Simulation summary

Formula; Symmetry; Method; Result
Ba2Hg4CdIn; R-3m; r2SCAN; "unit-cell volume (hexagonal axes) 701.3 Å³; number of atoms in the cell 24; volume per atom 29.22 Å³"
C₄H₄KN₃O₅; P2₁/c, No. 14; r²SCAN+rVV10; "unit-cell volume 721.5 Å³; number of atoms in the cell 68"
MgMn₂P₂; P4mm, No. 99; r²SCAN+rVV10; "unit-cell volume 92.30 Å³; number of formula units Z 1; volume per atom 18.46 Å³"
Ba₃₉RuO₄₀; P4/m, No. 83; r2SCAN; "unit-cell volume (Z = 1) 1684 Å³; volume per atom 21.05 Å³"
BeZn₃S₂Se₂; Amm2, No. 38; LDA; "unit-cell volume 299.2 Å³; number of atoms in the cell 16"
Ba₃B₆Ge₂O₁₆; P1̄, No. 2; PBE; "unit-cell volume (Z = 1) 337.9 Å³; volume per atom 12.52 Å³"
Mn₅O₈; R3̄m, No. 166; r²SCAN+U; "unit-cell volume (hexagonal axes) 463.7 Å³; number of formula units Z 3"
InGaAl₂P₄; R3m, No. 160; PBE; "unit-cell volume (hexagonal axes) 532.2 Å³; number of atoms in the cell 24"
Pt₂NbGe₂; I4/mmm, No. 139; PET-OMat-S (machine-learned potential); "unit-cell volume 169.8 Å³; number of formula units Z 2"
Ge11Si6; R-3m; HSE06; "unit-cell volume (hexagonal axes) 2555 Å³; number of formula units Z 6"
W₂Ti₂SeSTe₆; Pm, No. 6; optB88-vdW; "unit-cell volume (12 atoms) 316.5 Å³; volume per atom 26.38 Å³"
HfTaC; F4̄3m, No. 216; r2SCAN; unit-cell volume (Z = 16) 717.6 Å³